Calculated properties

Compound & Space group & Method & Remark & Result \\
\hline
C$_{10}$H$_{15}$ClN$_4$O$_2$S & P$\bar{1}$, triclinic & r²SCAN+rVV10 & - & C$_{45}$ -2.1 GPa; C$_{46}$ -0.5 GPa; C$_{56}$ -0.3 GPa \\
C$_{18}$H$_{20}$CoN$_4$O$_6$ & P$\bar{1}$, triclinic & r²SCAN+rVV10 & - & C$_{44}$ 9.7 GPa; C$_{55}$ 4.5 GPa; C$_{66}$ 11.1 GPa; C$_{14}$ -1.3 GPa; C$_{15}$ -1.9 GPa; C$_{16}$ 2.9 GPa \\
MgIn$_2$As$_2$ (magnesium indium arsenide) & P6$_3$/mmc, hexagonal & r2SCAN & - & C$_{11}$ 99.1 GPa; C$_{12}$ 33.6 GPa; C$_{13}$ 29.4 GPa; C$_{33}$ 115 GPa; C$_{44}$ 22.2 GPa \\
Ca2La2MgTi3O12 & P1 & r2SCAN & - & C$_{45}$ -1.0 GPa; C$_{46}$ -1.2 GPa; C$_{56}$ -1.6 GPa \\
intermetallic PdAg$_3$ & I4/mmm, tetragonal & r2SCAN & - & C$_{11}$ 149 GPa; C$_{12}$ 102 GPa; C$_{13}$ 111 GPa; C$_{33}$ 145 GPa; C$_{44}$ 57.6 GPa; C$_{66}$ 47.3 GPa \\
LaYCo$_2$Si$_4$ (lanthanum yttrium cobalt silicide) & Pm, monoclinic & r2SCAN & - & C$_{44}$ 84.6 GPa; C$_{55}$ 70.5 GPa; C$_{66}$ 74.1 GPa; C$_{15}$ -9.0 GPa; C$_{25}$ 16.5 GPa; C$_{35}$ -11.7 GPa \\
La$_2$Pt$_3$Si (lanthanum platinum silicide) & Pmm2, orthorhombic & r2SCAN & - & C$_{44}$ 15.6 GPa; C$_{55}$ 26.1 GPa; C$_{66}$ 30.5 GPa \\
Sr2GaGe3 & Cm & r2SCAN & - & C$_{46}$ 0.0 GPa \\
intermetallic Mn$_2$Al$_9$ & P2$_1$/c, monoclinic & r2SCAN & - & C$_{46}$ -14.7 GPa \\
CuSbF$_7$ & Imma, orthorhombic & r2SCAN & - & C$_{44}$ 11.6 GPa; C$_{55}$ 11.7 GPa; C$_{66}$ 10.8 GPa \\
Y$_5$PTe$_4$ & I4/mmm, tetragonal & r²SCAN+rVV10 & - & C$_{11}$ 121 GPa; C$_{12}$ 61.5 GPa; C$_{13}$ 36.3 GPa; C$_{33}$ 104 GPa; C$_{44}$ 26.9 GPa; C$_{66}$ 81.8 GPa \\
intermetallic PrAgAl$_2$ & R$\bar{3}$m, rhombohedral & r2SCAN & - & C$_{11}$ 136 GPa; C$_{12}$ 52.7 GPa; C$_{13}$ 54.8 GPa; C$_{33}$ 149 GPa; C$_{44}$ 43.6 GPa; C$_{14}$ -7.2 GPa \\
Sr2Cu2In & Immm & r2SCAN & - & C$_{44}$ 20.8 GPa; C$_{55}$ 24.1 GPa; C$_{66}$ 28.5 GPa \\
SmTlP$_2$Se$_6$ & P2$_1$, monoclinic & r²SCAN+rVV10 and r²SCAN & - & C$_{11}$ 54.8 GPa; C$_{12}$ 21.7 GPa; C$_{13}$ 19.6 GPa; C$_{22}$ 45.8 GPa; C$_{23}$ 22.9 GPa; C$_{33}$ 37.7 GPa \\
Sr6NiAu2 & R-3 & r2SCAN & - & C$_{15}$ -2.6 GPa \\
Cu$_3$P$_4$O$_{14}$ & P2$_1$/c, monoclinic & r2SCAN & - & C$_{11}$ 79.2 GPa; C$_{12}$ 20.3 GPa; C$_{13}$ 23.0 GPa; C$_{22}$ 48.4 GPa; C$_{23}$ 14.6 GPa; C$_{33}$ 132 GPa \\
Rh4Ge3P & Pm & r2SCAN & - & C$_{44}$ 91.5 GPa; C$_{55}$ 94.7 GPa; C$_{66}$ 84.0 GPa; C$_{15}$ 10.7 GPa; C$_{25}$ 3.1 GPa; C$_{35}$ 2.2 GPa \\
Ca2CuAl & R3m & r²SCAN+rVV10 & - & C$_{11}$ 57.0 GPa; C$_{12}$ 25.1 GPa; C$_{13}$ 18.0 GPa; C$_{33}$ 26.1 GPa; C$_{44}$ 10.4 GPa; C$_{14}$ 4.9 GPa \\
RbSb$_2$ (rubidium antimonide) & C2/m, monoclinic & r²SCAN+rVV10 & - & C$_{11}$ 33.6 GPa; C$_{12}$ 7.5 GPa; C$_{13}$ 9.2 GPa; C$_{22}$ 52.0 GPa; C$_{23}$ 11.8 GPa; C$_{33}$ 29.0 GPa \\
Tutton salt Rb$_2$Mg(SO$_4$)$_2$·6H$_2$O & - & r2SCAN & - & C$_{44}$ 9.6 GPa; C$_{55}$ 14.6 GPa; C$_{66}$ 6.6 GPa; C$_{15}$ -5.3 GPa; C$_{25}$ 1.7 GPa; C$_{35}$ -2.8 GPa \\
intermetallic TmMgGa & P$\bar{6}$2m, hexagonal & r2SCAN & - & C$_{11}$ 132 GPa; C$_{12}$ 28.2 GPa; C$_{13}$ 39.9 GPa; C$_{33}$ 128 GPa; C$_{44}$ 71.0 GPa \\
intermetallic PdAu$_4$ & C2/m, monoclinic & r2SCAN & elastically unstable & C$_{11}$ 238 GPa; C$_{12}$ 119 GPa; C$_{13}$ 133 GPa; C$_{22}$ 232 GPa; C$_{23}$ 107 GPa; C$_{33}$ 238 GPa \\
intermetallic Ca$_5$Al$_2$ & Ibam, orthorhombic & r2SCAN & - & C$_{44}$ 22.1 GPa; C$_{55}$ 19.6 GPa; C$_{66}$ 23.7 GPa \\
Ti$_3$PdN (titanium palladium nitride) & I4/mcm, tetragonal & r2SCAN & - & C$_{11}$ 302 GPa; C$_{12}$ 131 GPa; C$_{13}$ 136 GPa; C$_{33}$ 354 GPa; C$_{44}$ 83.9 GPa; C$_{66}$ 129 GPa \\